We ran r2SCAN on ordered LaSn0.5Ge0.5 (P21/m) and found that its states at Fermi level with spin-orbit coupling is 0.72 per eV per atom.

When K4La3PaS8 (R-3m) is calculated with r2SCAN+rVV10, the states at Fermi level with spin-orbit coupling is 0.45 per eV per atom.

When NaU2Se6 (Immm) is calculated with r2SCAN+rVV10, the states at Fermi level with spin-orbit coupling is 0.20 per eV per atom.

When FeNi3Pt4 (I4/mmm) is calculated with r2SCAN, the states at Fermi level with spin-orbit coupling is 0.84 per eV per atom and the cohesive energy with spin-orbit coupling is 5.07 eV/atom.

When HfMoCo4 (F-43m) is calculated with r2SCAN, the states at Fermi level with spin-orbit coupling is 0.89 per eV per atom.

When PuBe13 (Fm-3c) is calculated with r2SCAN, the states at Fermi level with spin-orbit coupling is 0.21 per eV per atom.

We ran r2SCAN on TiPtCu4 (F-43m) and found that its states at Fermi level with spin-orbit coupling is 0.20 per eV per atom and its cohesive energy with spin-orbit coupling is 4.53 eV/atom.

When YPd8Au2 (C2/m) is calculated with r2SCAN, the states at Fermi level with spin-orbit coupling is 0.65 per eV per atom.

When W2CrMn5B2 (P4/mbm) is calculated with r2SCAN, the states at Fermi level with spin-orbit coupling is 0.57 per eV per atom and the cohesive energy with spin-orbit coupling is 4.80 eV/atom.

We ran r2SCAN on Li8Pb3 (R-3m) and found that its states at Fermi level with spin-orbit coupling is 0.20 per eV per atom.

We ran r2SCAN on Ca2AuZn2P3 (P63/mmc) and found that its states at Fermi level with spin-orbit coupling is 0.04 per eV per atom.

We ran r2SCAN on Sr2Pt2Ge (Fdd2) and found that its states at Fermi level with spin-orbit coupling is 0.31 per eV per atom.